cubic perovskite KCoF₃ by MACE-MPA-0 (machine-learned potential) -> unit cell volume 71.40 Å³, number of atoms in the cell 5
NaPrO2 (space group I41/amd) by r²SCAN-L -> volume of the conventional unit cell (Z = 4) 243.0 Å³